Computed values

At the r2SCAN level, FePd2Se2 (iron palladium selenide) in #72 shows a net magnetization of 0.00 μ_B/atom.